Simulation summary

With r2SCAN+rVV10, we obtain for Sr(OH)F (strontium hydroxyfluoride) (#1) a unit cell volume of 146.9 Å³, a number of formula units Z of 3 and a volume per atom of 12.24 Å³. Calculations on Sr3AlO (#221) with N12 yield a unit cell volume (5 atoms) of 131.8 Å³. Calculations on CdHg3S4 (#156) with PBE yield a unit cell volume of 214.4 Å³ and a number of atoms in the cell of 8. Calculations on Cd3ZnS3Se (#156) with PBE yield a unit cell volume of 203.9 Å³ and a number of formula units Z of 1. With r2SCAN, we obtain for Sr3Cu4 (#63) a unit cell volume of 677.9 Å³, a number of atoms in the cell of 28 and a volume per atom of 24.21 Å³. Calculations on CaMo2As2 (#187) with r2SCAN yield a unit cell volume (Z = 3) of 340.7 Å³. Calculations on NaAg(IO3)2 (#146) with r2SCANh yield a unit cell volume (hexagonal axes) of 477.9 Å³ and a number of atoms in the cell of 30. Calculations on Mn4Si (#87) with r2SCAN yield a unit cell volume of 133.5 Å³ and a number of formula units Z of 2. With LDA, we obtain for ScTi7 (#187) a unit cell volume (8 atoms) of 133.3 Å³ and a volume per atom of 16.66 Å³. Calculations on K3OBr (#127) with r2SCAN+rVV10 yield a unit cell volume of 272.9 Å³ and a number of atoms in the cell of 10. Calculations on arsenopyrite-type FeAsSe with PBEsol yield a unit cell volume (12 atoms) of 183.1 Å³. Calculations on Ta2NbMo2S10 (#8) with r2SCAN+D3(BJ) yield a unit cell volume of 561.0 Å³ and a number of formula units Z of 2. With PET-OMAD-S (machine-learned potential), we obtain for Mg2Hg3S4Se (#44) a unit cell volume of 495.7 Å³, a number of atoms in the cell of 20 and a volume per atom of 24.79 Å³. Calculations on AgCd2GaSe2S2 (#8) with r2SCAN+rVV10 yield a unit cell volume (16 atoms) of 394.2 Å³ and a volume per atom of 24.64 Å³. With r2SCAN+rVV10, we obtain for La4S3Te3 (#160) a unit cell volume (hexagonal axes, 30 atoms) of 1011 Å³ and a volume per atom of 33.71 Å³. With PBEsol, we obtain for Al2PAs (#160) a unit cell volume (hexagonal axes) of 260.5 Å³, a number of formula units Z of 3 and a volume per atom of 21.71 Å³.